DFT results

HSE06 hybrid DFT run on orthorhombic Cs₂KGaAs₂ (space group Ibam) finished: calculated direct gap Eg^dir = 1.52 eV, calculated SOC-corrected band gap = 1.44 eV
r2SCAN+rVV10 run on Mo₂C(010) (Pbcn) on top of ZnSb₂O₆(101) (P4₂/mnm) finished: minimum interfacial distance = 1.86 Å, interfacial dipole shift = -2.32 eV
r2SCAN meta-GGA run on Zr2CN (space group C2/c) finished: incompressibility = 247 GPa
GGA-PBEsol run on monoclinic YScGe₂O₇ (space group C2) finished: effective mass of electrons = 0.47 m_e